Simulation summary

In the lab, Cu3Sn (phase not stated) shows a heat capacity of 101 J/(mol K) (298 K). With r2SCAN, harmonic, at constant volume, we obtain for Cu₃Sn [P6₃/mmc] a r2SCAN harmonic phonon heat capacity at 298 K of 96.0 J/(mol K).